Computed values

HSE06 gives CdMg₄S₂Se₃ (Imm2, no. 44) a unit cell volume of 506.5 Å³ and a number of formula units Z of 2.